First-principles data

Crystal  Space group  Case  Functional  Remark  Only stable charge state [e]
diamond-cubic germanium  Fd-3m  substitutional gallium dopant adjacent to the hydrogen interstitial  HSE06 hybrid DFT  shallow levels aren't counted  0